First-principles data

Within DD-RSH-CAM with spin-orbit coupling, Y2Hf2O5Se2 (space group I4/mmm) is found to have a theoretical bandgap difference (lowest direct − fundamental, DD-RSH-CAM) of 0.00 eV.